First-principles data

HSE06 run on CsW₂O₆ in I4₁/amd finished: largest unsigned sphere-projected magnetic moment among tungsten sites = 0.23 μ_B